Computed values

Compound & Space group & Functional & Result \\
\hline
Fe2TiIn & P4/mmm & r2SCAN & imaginary part of the dielectric constant due to interband transitions at 0.5 eV 59; imaginary part of the dielectric constant due to interband transitions at 0.75 eV 31; imaginary part of the dielectric constant due to interband transitions at 1 eV 30; imaginary part of the dielectric constant due to interband transitions at 1.25 eV 27; imaginary part of the dielectric constant due to interband transitions at 1.5 eV 25; imaginary part of the dielectric constant due to interband transitions at 2 eV 15 \\
ZrCuGeAs & P4/nmm, no. 129 & r2SCAN & imaginary part of the dielectric constant due to interband transitions at 3 eV 20; imaginary part of the dielectric constant due to interband transitions at 5 eV 9.9 \\